Simulation summary

Crystal & Symmetry & Case & Theory & Remark & Result \\
\hline
scandium monosulfide (ScS) & P6$_3$/mmc, #194 & (10$\bar{1}$0) face, 9.2 Å film & HSE06 & doubtful: it includes the strain energy of another functional's geometry & surface energy 0.92 J m-2 \\
ScY$_2$ & Cm, #8 & - & r2SCAN & - & G-modulus 29.1 GPa; elastic modulus (E) 71.6 GPa; Poisson's ratio 0.23; density ρ 4.01 g/cc; bulk modulus B 44.2 GPa; elastic anisotropy (universal index) 0.07 \\
Fe$_2$Pd$_2$PtRh & Pmc2$_1$, #26 & - & r2SCAN & - & density of electronic states at ε$_F$ 0.48 per eV per atom \\
In$_3$LaSc$_5$ & P$\bar{6}$2m, #189 & - & r2SCAN & - & calculated bandgap energy 0.00 eV \\